We ran r2SCANh on Ag8Ga7InS8Se8 (P1, triclinic) (anion: S) and found that its ΔE_hydrolysis (to H2S) is 0.03 eV per H₂O.